formula; symmetry; case; method; remark; result
Be₂BaN₂; I4/mcm; temperature: 300; Boltzmann equation in PET-MAD (on a structure that the potential relaxed and DFT didn't); -; phonon mean free path at 50% cumulative lattice thermal conductivity at room temperature (BTE, machine-learning potential) 14.4 nm
Sn₃CuAg; P3m1; -; SevenNet-l3i5 (machine-learned potential); without LO-TO splitting; ω_max(Γ) 128 cm^-1
ordered Li₄Sn₀.₅Si₀.₅; P4/m; element: Li; r²SCAN; -; "binding energy Eb of the least strongly bound lithium atom 0.59 eV; deinsertion voltage for the most easily removed lithium atom 0.59 V; partial atomic volume of the most easily extracted lithium atom 6.6 Å^3; change in total magnetization of the cell upon extraction of one lithium atom 0.00 μ_B"
ferrous pyrophosphate; P1̄; -; r2SCAN+U; -; calculated energy band gap 3.49 eV